Computed values

With r2SCAN+rVV10, we obtain for C4H3KN2O2S [P2/c, no. 13] a formation energy of -0.61 eV/atom.